{"formula": "Cs3Ge2Cl7", "sg": "I4/mmm", "xc": "r²SCAN+rVV10", "effective mass of holes in the a–b plane [m0]": 0.13}
{"formula": "Tl4PuO5", "sg": "I4/m", "xc": "DFT (r2SCAN)", "effective mass of holes in the a–b plane [m0]": 3.2, "hole effective mass along the c axis [m0]": 7.4}
{"formula": "InSn2Br5", "sg": "I4/mcm", "xc": "r²SCAN+rVV10", "effective mass of holes in the a–b plane [m0]": 0.98, "hole effective mass along the c axis [m0]": 1.3}
{"formula": "K3PaSe4", "sg": "Cmmm", "xc": "r²SCAN+rVV10", "hole effective mass along the c axis [m0]": 1.2, "hole effective mass along a [m0]": 1.4, "effective hole mass parallel to b [m0]": 1.8}
{"formula": "phase Pi (Al3Si2O7(OH)3)", "xc": "DFT (r2SCAN)", "effective mass of holes at an angle of 18° to [110] [m0]": 2.8, "effective mass of holes at an angle of 12° to [1−11] [m0]": 4.8, "effective mass of holes at an angle of 14° to [10−1] [m0]": 11}
{"formula": "C14H14CdN4O4", "sg": "Iba2", "xc": "r²SCAN+rVV10", "effective hole mass parallel to b [m0]": 1.3, "hole effective mass along a [m0]": 14, "hole effective mass along the c axis [m0]": 29}
{"formula": "Sr4LaO(BO3)3", "sg": "Cm", "xc": "DFT (r2SCAN)", "effective hole mass parallel to b [m0]": 3.5, "m* of holes at 26° from the normal to (100) [m0]": 3.9, "m* of holes at 26° from the c-axis [m0]": 19}
{"formula": "ordered Ba0.25Ca0.75S", "sg": "P4/mmm", "xc": "r²SCAN+rVV10", "effective mass of holes in the a–b plane [m0]": 0.53, "hole effective mass along the c axis [m0]": 9.9}
{"formula": "Li3CaCuN2", "sg": "Imma", "xc": "DFT (r2SCAN)", "hole effective mass along a [m0]": 0.59, "effective hole mass parallel to b [m0]": 3.6}
{"formula": "Sr5Ca3Mn5Ti3O24", "sg": "P1", "xc": "r²SCAN+U", "hole effective mass along a [m0]": 1.5, "hole mass 16° off the (010) normal [m0]": 3.5, "m* of holes at 16° from the c-axis [m0]": 3.8}
{"formula": "K2TiOSe2", "sg": "C2/m", "xc": "r²SCAN+rVV10", "effective hole mass parallel to b [m0]": 1.0, "m* of holes at 10° from the normal to (100) [m0]": 3.9, "m* of holes at 10° from the c-axis [m0]": 7.8}
{"formula": "Li2Cu3(SeO3)2(SeO4)2", "sg": "C2/c", "xc": "DFT (r2SCAN)", "hole effective mass along the c axis [m0]": 1.3, "effective hole mass parallel to b [m0]": 14}
{"formula": "MgMn3Se4", "sg": "Pmn2_1", "xc": "r²SCAN+rVV10", "hole effective mass along the c axis [m0]": 0.41, "hole effective mass along a [m0]": 2.2, "effective hole mass parallel to b [m0]": 3.4}
{"formula": "Li6CaAmO6", "sg": "P-31c", "xc": "DFT (r2SCAN)", "effective mass of holes in the a–b plane [m0]": 11, "hole effective mass along the c axis [m0]": 1.1}
{"formula": "YGe2TaO8", "sg": "I-4m2", "xc": "DFT (r2SCAN)", "effective mass of holes in the a–b plane [m0]": 2.7, "hole effective mass along the c axis [m0]": 4.8}
{"formula": "C18H18O2S2", "sg": "P2_1/c", "xc": "r²SCAN+rVV10", "effective hole mass parallel to b [m0]": 1.1}